Compound; Space group; Functional; Elastic stiffness C44 [GPa]; Elastic stiffness C55 [GPa]; Elastic stiffness C66 [GPa]; Elastic stiffness C35 [GPa]
TiTa3Nb; No. 12; r2SCAN; 45.9; 44.1; 49.6; -10.1